Simulation summary

crystal & symmetry & system & expt. & method & remark & result \\
\hline
LiRhH & P4/mmm & - & - & r2SCAN & - & ρ 6.66 g/cm³; E$_{compound}$ − E$_{competing}$ phases 137 meV atom⁻¹; energy of cohesion 3.33 eV/atom; density of states at the Fermi energy 0.44 per eV per atom \\
Tl$_2$YCuTe$_3$ & P6$_3$/mmc, no. 194 & - & - & r2SCAN+rVV10 & - & average volume per atom 31.2 Å^3/atom \\
calcium dicarbide-I & - & uniaxial strain ∥ [110]: -1.5% & - & r2SCAN & - & energy relative to the unstrained structure 1.384 meV atom⁻¹; applied uniaxial stress (σ > 0 for tension) -1.770 GPa \\
Ba$_2$PbTiO$_6$ & Fm$\bar{3}$m, no. 225 & - & - & r2SCAN & - & net spin moment 0.00 μB per atom \\
RbInTe$_2$ & I4/mcm, no. 140 & - & - & PET-OMAD-S (machine-learned potential) & - & lowest Γ-point phonon frequency excluding acoustic modes (imaginary reported as negative) 33.64 cm^-1 \\
cubic barium difluoride & Fm$\bar{3}$m, no. 225 & (110) biaxial strain, ε = -2% & unstrained BaF2 (Fm-3m): static permittivity = 7.35 (single crystal, 300 K, at 7.9 GHz) & PBE & - & static relative permittivity 7.9 \\
SrZnOSe & P63mc & - & - & r2SCAN+rVV10 & - & O p character of the valence band edge 13 % \\
cubic perovskite caesium cadmium fluoride & - & - & longitudinal speed of sound = 4.226 km/s (perovskite (cubic), 298 K, Hill average from single-crystal constants, ultrasonic pulse), Debye temperature = 284.2 K (perovskite (cubic), 298 K, from elastic constants, from room-temperature elastic constants, Hill average) & PET-OMAD-S (machine-learned potential) & - & polycrystalline P-wave velocity 4.122 km s⁻¹; isotropic aggregate V$_S$ 2.137 km s⁻¹; Debye temperature from elastic constants 272.8 K \\
Al (aluminium) & Fm$\bar{3}$m, no. 225 & - & - & WC & doubtful & Fermi-surface average of v$_F$ 14.49 10⁵ m/s \\
Li2LaMg & Cmcm & element: La & - & PET-OMat, harmonic (on a structure that the potential relaxed and DFT didn't) & - & lowest Γ-point optical phonon frequency from a machine-learned potential (negative if imaginary) 38 cm^-1; MLIP highest zone-center phonon frequency without the non-analytical correction 368 cm^-1; minimum phonon frequency over cell-doubling q-points with a machine-learned interatomic potential (negative values denote imaginary frequencies) -45 cm^-1; largest imaginary phonon frequency from a machine-learning potential (given as negative, 0 if none) -45 cm^-1; highest phonon frequency from a machine-learned interatomic potential 376 cm^-1 \\
InAlP2 & P3m1 & - & - & PBEsol & - & electron band mass 0.35 m_e \\
CuNiCl$_3$ & Cmc2$_1$, no. 36 & - & - & r2SCAN+U & - & max. AM spin splitting 0.07 eV; mean altermagnetic spin-splitting energy ⟨ΔE⟩ 0.005 eV; energy of the lowest non-altermagnetic order relative to the lowest altermagnetic order 1.8 meV per magnetic atom \\